compound & space group & theory & remark & result & measured \\
\hline
FeVO$_3$ & R32 & r2SCAN+U & - & largest atomic moment 3.92 μB; magnetisation 0.69 T; lead of parallel spins over the best other order -128.8 meV per magnetic atom & FeVO3 (phase not stated): saturation moment per atom = 0.03 μB (4.2 K, at 11 kG, weak net moment, vibrating coil magnetometer) \\
YCo4P2 & P42/mnm & r2SCAN meta-GGA & the magnetic order is undecided & largest atomic moment 1.50 μB; magnetisation 0.72 T; size of the spin polarisation at Fermi level 11 %; lead of parallel spins over the best other order 3 meV per magnetic atom & - \\